First-principles data

At the r²SCAN, harmonic level, Mn3Co3Ga2 (Pmmm) shows a top of the phonon spectrum by r2SCAN of 299 cm⁻¹, a lowest phonon among the waves that double the cell (negative if imaginary) by r2SCAN of 68 cm⁻¹, a ratio of the lowest phonon gap's upper edge to its lower (1 if there is no gap) by r2SCAN of 1 and a harmonic heat capacity per volume at 298 K by r2SCAN of 3.009 MJ/(m³·K).